HSEsol run on TaNb₂Mn₃ [P4/mmm] finished: conventional cell volume (6 atoms) = 82.68 Å³, volume per atom = 13.78 Å³
HSE06 run on MgZnS2 [Pna21] finished: volume of the conventional unit cell = 341.6 Å³, number of formula units Z = 4
PBE run on FeNiSi4 [P4/mmm] finished: unit-cell volume = 78.30 Å³, number of formula units Z = 1
PBEsol run on In₂Ga₄ScAlO₁₂ [P1] finished: unit cell volume = 231.1 Å³, number of atoms in the cell = 20